Compound; Symmetry; Case; Functional; Result; experiment
Al3ZnSc3Ge2; P-62m; (0001) facet, Al3Ge2 termination above Sc3Zn and, on the other side, Sc3Zn termination above Al3Ge2; r²SCAN; "surface energy γ̄ (mean of top and bottom surfaces) 1.65 J m-2; directionally averaged mean tensile surface stress f 2.6 N/m"; -
PdScGe; P-62m; (11-21) facet, PdGe termination above Sc and, on the other side, 2 Ge termination above 2 Sc; r²SCAN; "surface energy γ̄ (mean of top and bottom surfaces) 1.38 J m-2; directionally averaged mean tensile surface stress f 1.1 N/m"; -
praseodymium(II) oxide (PrO); Fm-3m; (111) facet, O termination above Pr and, on the other side, Pr termination above O; r²SCAN; "surface energy γ̄ (mean of top and bottom surfaces) 1.15 J m-2; directionally averaged mean tensile surface stress f -2.5 N/m"; -
Hf4N; Pm-3m; (111) surface, ending in 4 Hf over N and, on the other side, ending in N over 4 Hf; r²SCAN; "surface energy γ̄ (mean of top and bottom surfaces) 2.07 J m-2; directionally averaged mean tensile surface stress f -1.0 N/m"; -
Al5CuS8 thiospinel; -; (100) facet, a half layer of Cu termination above 2 S; r²SCAN; "surface energy γ̄ (mean of top and bottom surfaces) 0.44 J m-2; directionally averaged mean tensile surface stress f 1.1 N/m"; -
MnZn2Te3; Cc; (33-1) facet, MnZn2Te3 termination above MnZn2Te3; r²SCAN+rVV10; "surface energy γ̄ (mean of top and bottom surfaces) 0.47 J m-2; directionally averaged mean tensile surface stress f 0.3 N/m"; -
Sr5InGe2; I4/mcm; (112) surface, ending in 2 Sr over Sr and, on the other side, ending in Sr over 2 Sr; r²SCAN; "surface energy γ̄ (mean of top and bottom surfaces) 0.61 J m-2; directionally averaged mean tensile surface stress f 0.6 N/m"; -
BaRh2GaGe; I4mm; (101) surface, ending in half a plane of Ba over Rh and Ga and, on the other side, ending in half a plane of Ba over Rh and Ge; r²SCAN; "surface energy γ̄ (mean of top and bottom surfaces) 1.34 J m-2; directionally averaged mean tensile surface stress f 0.8 N/m"; -
VCu3Te2Se2; Cmm2; (021) facet, 3 Cu termination above Se and, on the other side, V termination above Se; r²SCAN; "surface energy γ̄ (mean of top and bottom surfaces) 0.58 J m-2; directionally averaged mean tensile surface stress f 0.2 N/m"; -
beta-trisilicon tetranitride; -; (10-10) facet, Si termination above N; r²SCAN; "surface energy γ̄ (mean of top and bottom surfaces) 2.60 J m-2; occupied surface-state energy relative to the VBM 0.77 eV; energy of the lowest unoccupied surface state below the CBM 3.49 eV; directionally averaged mean tensile surface stress f -0.8 N/m"; Si3N4 (phase not stated): mean surface energy 1.8 J/m² (clean powder surface)
Pd2LaSbP; P4/nmm; (001) facet, 2 Pd termination above Sb and, on the other side, Sb termination above La; r²SCAN; "surface energy γ̄ (mean of top and bottom surfaces) 1.20 J m-2; directionally averaged mean tensile surface stress f 0.6 N/m"; -
Cu4Sc3Si4; Immm; (001) facet, a half layer of Sc termination above 2 Cu and, on the other side, a half layer of Sc termination above ScSi2; r²SCAN; "surface energy γ̄ (mean of top and bottom surfaces) 1.75 J m-2; directionally averaged mean tensile surface stress f 1.1 N/m"; -
Cs(C2HO4)(C2H2O4)·2H2O; P-1; (100) facet, CsH (out of CsH2) termination above O and, on the other side, H (out of CsH2) termination above HO; r²SCAN+rVV10; "surface energy γ̄ (mean of top and bottom surfaces) 0.27 J m-2; occupied surface-state energy relative to the VBM 0.25 eV; directionally averaged mean tensile surface stress f 0.2 N/m"; -
SrMg2MnN4; Pmn21; (100) surface, ending in N over Mg and, on the other side, ending in SrMnN2 over N; r²SCAN; "surface energy γ̄ (mean of top and bottom surfaces) 1.40 J m-2; directionally averaged mean tensile surface stress f 0.6 N/m"; -
Cu2HgO4; I41/amd; (105) surface, ending in O over O (out of HgO3) and 3 Cu and, on the other side, ending in HgO2 (out of HgO3) over Cu; r²SCAN; "surface energy γ̄ (mean of top and bottom surfaces) 0.78 J m-2; directionally averaged mean tensile surface stress f -0.4 N/m"; -
SrCu9Sn4; I4/mcm; (101) surface, ending in half a plane of Sr over Cu; r²SCAN; "surface energy γ̄ (mean of top and bottom surfaces) 1.11 J m-2; directionally averaged mean tensile surface stress f 0.6 N/m"; -